1. monoclinic OsC2O2I2 [P2_1/c]: a learned potential, on a structure that the potential relaxed and DFT didn't V_MLIP (MLIP-relaxed geometry, not DFT-relaxed) 23.59 Å³ per atom, MLIP formation energy (MLIP-relaxed structure, no DFT relaxation) -0.602 eV per atom, MLP-predicted formation energy with respect to competing phases for a structure relaxed by the MLP only, without DFT 31 meV per atom
2. tetragonal K5As4 [I4/m]: a learned potential, on a structure that the potential relaxed and DFT didn't V_MLIP (MLIP-relaxed geometry, not DFT-relaxed) 36.55 Å³ per atom, MLIP formation energy (MLIP-relaxed structure, no DFT relaxation) -0.316 eV per atom, MLP-predicted formation energy with respect to competing phases for a structure relaxed by the MLP only, without DFT 189 meV per atom; vs observed: K5As4 (C2/m): formation enthalpy -452.7 kJ/mol (298 K)